Simulation summary

We ran PBEsol on the (001) surface of FeNiAs in P4/nmm and found that its E$_{surf}$ is 1.01 J/m^2.
When the (101) face of alacranite (As$_8$S$_9$) in P2/c is calculated with r2SCAN+rVV10, the E$_{surf}$ is 0.19 J/m^2.
When the (201) surface of C3F4 in Pbcn is calculated with r2SCAN+rVV10, the E$_{surf}$ is 0.14 J/m^2.
When rhombohedral Au$_8$AgZn$_6$(0001) in R$\bar{3}$ (t$_{film}$ = 10.6 Å) is calculated with r2SCAN, the E$_{surf}$ is 0.78 J/m^2.
When tetragonal CoAuSn$_4$(101) in P4/mmm (t$_{film}$ = 7.4 Å) is calculated with PET-OMat-S (machine-learned potential), the E$_{surf}$ is 0.41 J/m^2.
We ran PET-OMAD-S (machine-learned potential) on the (101) surface of InGa2Te4 in I-42m (16.3 Å film) and found that its E$_{surf}$ is 0.24 J/m^2.
When tetragonal AgCd$_2$AlSe$_4$(001) in I$\bar{4}$2m is calculated with r2SCAN+rVV10, the E$_{surf}$ is 0.55 J/m^2.
We ran r2SCAN on the (0001) surface of rhombohedral NaAsF6 in R-3 (ending in half a plane of Na over 3 F) and found that its E$_{surf}$ is 0.28 J/m^2.
We ran r2SCAN on monoclinic BePO$_2$N(010) in Cc and found that its E$_{surf}$ is 0.86 J/m^2.
We ran r2SCAN on monoclinic BiCrO$_4$F(110) in C2/m (top layer F, then O) and found that its E$_{surf}$ is 0.40 J/m^2.
We ran r2SCAN on the (100) surface of BaGd2O4 in Pnma (ending in half a plane of Ba over O) and found that its E$_{surf}$ is 0.95 J/m^2.
When tetragonal Ra$_2$Ta$_5$O$_9$(001) in P4/mmm is calculated with r2SCAN, the E$_{surf}$ is 1.05 J/m^2.
When tetragonal Ti$_3$Fe$_9$Al$_4$(101) in P4/mmm is calculated with r2SCAN, the E$_{surf}$ is 2.01 J/m^2.
We ran r2SCAN+rVV10 on the (211) surface of CaAg2O4 in I41/a (remark: may be polar) and found that its E$_{surf}$ is 1.42 J/m^2.
We ran r2SCAN on the (110) surface of LiCo2Ge in Fm-3m (ending in LiCo2Ge over LiCo2Ge) and found that its E$_{surf}$ is 1.59 J/m^2.
When orthorhombic CaMnO$_3$(010) in Pnma is calculated with r2SCAN (remark: may be polar), the E$_{surf}$ is 1.43 J/m^2.
When cubic SrRhAs(001) in P2$_1$3 (t$_{film}$ = 6.5 Å) is calculated with LDA (remark: doubtful: it includes the strain energy of another functional's geometry), the E$_{surf}$ is 1.13 J/m^2.
When monoclinic Sb$_2$TeSe$_3$(001) in P2$_1$/m is calculated with r2SCAN+rVV10, the E$_{surf}$ is 0.27 J/m^2.
We ran r2SCAN+rVV10 on orthorhombic PbGa$_2$Te$_4$(010) in Cccm and found that its E$_{surf}$ is 0.28 J/m^2.
We ran HSE06 on hexagonal CsScS$_2$(11$\bar{2}$0) in P6$_3$/mmc (t$_{film}$ = 7.7 Å) and found that its E$_{surf}$ is 0.34 J/m^2.
We ran r2SCAN on cubic TiTc$_2$Sb(311) in Fm$\bar{3}$m and found that its E$_{surf}$ is 2.00 J/m^2.
When alpha-Mn$_2$GeO$_4$(100) (top layer Mn, then 2 O) is calculated with r2SCAN+U, the E$_{surf}$ is 0.81 J/m^2.
When hexagonal Ba$_3$BiN(10$\bar{1}$0) in P6$_3$/mmc is calculated with r2SCAN, the E$_{surf}$ is 0.44 J/m^2.
We ran r2SCAN on tetragonal Co$_2$Rh$_2$Be$_3$Si(001) in P$\bar{4}$m2 (without spin polarization) and found that its E$_{surf}$ is 2.69 J/m^2.
We ran PBEsol on orthorhombic Sc$_3$Zn$_2$Al(010) in Cmmm and found that its E$_{surf}$ is 1.46 J/m^2.
We ran r2SCAN on orthorhombic PbAl$_2$O$_4$(010) in Ama2 and found that its E$_{surf}$ is 1.15 J/m^2.
We ran r2SCAN on the (001) surface of Ti2Pd2InBi in I-42d (ending in half a plane of Pd over Ti2InBi) and found that its E$_{surf}$ is 1.50 J/m^2.
When trigonal Ca$_9$Sn$_3$O$_2$(01$\bar{1}$2) in P$\bar{3}$m1 (top layer half a layer of Ca, then Ca$_3$Sn$_3$O$_2$) is calculated with r2SCAN, the E$_{surf}$ is 0.80 J/m^2.
We ran r2SCAN on orthorhombic Li$_2$Pd$_2$Be(001) in Immm and found that its E$_{surf}$ is 0.69 J/m^2.
When orthorhombic Y$_2$RhB$_{10}$(041) in Pbam (top layer 3 B, then 2 B) is calculated with r2SCAN, the E$_{surf}$ is 1.78 J/m^2.
When monoclinic Ti$_3$Ni$_4$As$_4$(20$\bar{1}$) in Pm (without spin polarization) is calculated with r2SCAN, the E$_{surf}$ is 1.54 J/m^2.
When monoclinic Zn$_2$Si$_2$AsP$_3$(101) in C2 is calculated with r2SCAN, the E$_{surf}$ is 0.95 J/m^2.